Calculated properties

Calculations on TiWO5 in C2/c, no. 15 with SevenNet-0 (machine-learned potential) yield a polycrystalline shear modulus in the Voigt-Reuss-Hill approximation of 28.78 GPa, a polycrystalline Young's modulus (Hill) of 72.70 GPa, a Poisson's ratio ν_H in the Hill approximation of 0.263, an aggregate compressional wave velocity V_P of 4.301 km s⁻¹, a shear sound speed (polycrystalline) of 2.439 km s⁻¹ and a Debye temperature Θ_D from the average sound velocity of 325.4 K.
With PET-OMAD-S (machine-learned potential), we obtain for MgBeGe2As4 in I-4 a polycrystalline shear modulus in the Voigt-Reuss-Hill approximation of 30.71 GPa, a polycrystalline Young's modulus (Hill) of 78.96 GPa, an elastic constant C11 of 88.18 GPa, an elastic constant C12 of 47.73 GPa, an elastic constant C13 of 47.49 GPa and an elastic constant C33 of 90.85 GPa.